Computed values

With GGA-PBEsol, we obtain for tetragonal ordered Mg₀.₅Cd₀.₅ [P4/mmm, no. 123] a unit-cell volume of 41.26 Å³, a number of atoms in the cell of 2 and a volume per atom of 20.63 Å³.
With GGA-PBEsol, we obtain for Zn4SSe2Te [Cm] a unit-cell volume of 364.4 Å³ and a number of formula units Z of 2.